Calculated properties

## Ag2 Al3 Sc1 (#191)
DFT (r2SCAN) results
unit cell volume (Z = 1): 107.0 Å³

## Bi3 Sb2 Se2 (#12)
BEEF-vdW results
cell volume V (14 atoms): 475.3 Å³
volume per atom: 33.95 Å³

## Li2 Ru1 Zr3 (#123)
DFT-PBEsol results
unit cell volume: 106.0 Å³
number of atoms in the cell: 6

## Co2V2Se3S3 (Pm)
vdW-DF3-opt2 results
conventional cell volume: 159.2 Å³
number of formula units Z: 1

## PbZrO3 (Amm2)
MACE-MPA-0 (machine-learned potential) results
cell volume V (10 atoms): 152.6 Å³

## Ge1 Pb1 (#119)
DFT-PBE results
unit-cell volume (4 atoms): 105.6 Å³

## O13 Se5 Y2 (#2)
r2SCAN+rVV10 results
volume of the conventional unit cell: 578.0 Å³
number of formula units Z: 2

## Na2 Nb1 O6 Ta1 (#83)
MACE-MPA-0 (machine-learned potential) results
unit cell volume: 123.8 Å³
number of formula units Z: 1

## Ga1 In1 Sb2 (#156)
DFT (LDA) results
volume of the conventional unit cell: 123.0 Å³
number of atoms in the cell: 4

## Ge1 N2 O1 Si1 (#4)
SevenNet-0+D3(BJ) (machine-learned potential) results
conventional cell volume (10 atoms): 128.4 Å³

## BiO2 (C2/c)
PET-OMat-S (machine-learned potential) results
volume of the conventional unit cell (24 atoms): 357.6 Å³
volume per atom: 14.90 Å³

## Co2 Zr1 (#227)
DFT (LDA) results
volume of the conventional unit cell: 305.1 Å³
number of atoms in the cell: 24
volume per atom: 12.71 Å³

## Zr4Ni3Ge (Pm)
DFT-PBEsol results
unit cell volume (Z = 1): 135.0 Å³
volume per atom: 16.87 Å³

## Bi2 O12 Te3 (#164)
DFT (r2SCAN) results
volume of the unit cell: 287.5 Å³
number of formula units Z: 1
volume per atom: 16.91 Å³

## Ag5 Ba2 Ga3 (#115)
DFT (r2SCAN) results
conventional cell volume (10 atoms): 236.5 Å³

## Co5 Ir2 (#12)
DFT (r2SCAN) results
cell volume V: 170.2 Å³
number of formula units Z: 2

## Ag3AsO4 (R3c)
DFT-PBEsol results
unit-cell volume (hexagonal axes): 681.3 Å³
number of atoms in the cell: 48

## Al2 C1 Ir2 Ni4 (#123)
MACE-MPA-0 (machine-learned potential) results
volume of the conventional unit cell (9 atoms): 106.4 Å³

## F2 Hg7 O6 (#5)
r2SCAN+rVV10 results
volume of the conventional unit cell (30 atoms): 476.4 Å³
volume per atom: 15.88 Å³

## RbIrPbH6 (R3m)
DFT (r2SCAN) results
unit cell volume (hexagonal axes): 406.6 Å³
number of atoms in the cell: 27

## Ga2AlNAs2 (P3m1)
DFT-PBE results
cell volume V: 116.6 Å³
number of atoms in the cell: 6

## wurtzite ZnO (P63mc)
r2SCANh results
cell volume (4 atoms): 46.96 Å³
volume per atom: 11.74 Å³

## B7 I1 Mn3 O13 (#219)
r2SCAN+U results
unit cell volume (Z = 8): 1870 Å³

## Al1 F4 In1 (#15)
DFT (LDA) results
cell volume: 302.8 Å³
number of formula units Z: 4

## Cl1 Lu1 O4 Sb2 (#123)
DFT (r2SCAN) results
unit-cell volume: 122.7 Å³
number of formula units Z: 1

## Ga1 Te5 Y5 (#12)
r2SCAN+rVV10 results
unit cell volume (Z = 2): 681.1 Å³

## Au1 Lu1 Sr1 Te3 (#63)
r2SCAN+rVV10 results
cell volume (Z = 4): 706.6 Å³
volume per atom: 29.44 Å³

## As4 Ca1 Cu4 F4 Pb3 (#107)
PET-MAD-S 1.6 (machine-learned potential) results
unit cell volume: 569.7 Å³
number of atoms in the cell: 32
volume per atom: 17.80 Å³

## Gd1 Nb1 O4 (#15)
DFT (r2SCAN) results
unit cell volume: 304.8 Å³
number of formula units Z: 4

## Li2GaAl3 (Pmmm)
DFT-PBE results
cell volume V (6 atoms): 106.6 Å³
volume per atom: 17.77 Å³

## Mg1 Na1 Sb1 (#216)
r2SCAN+rVV10 results
cell volume V (Z = 4): 330.5 Å³
volume per atom: 27.54 Å³

## Co1 F6 Na1 Rb2 (#225)
revPBE results
cell volume V (Z = 4): 676.6 Å³